Simulation summary

## La2CoSn in R3m, biaxially strained by +1.6% in the (11-20) plane, cell otherwise fixed
DFT-PBEsol results
remark: without LO-TO splitting
ω_max(Γ): 184 cm⁻¹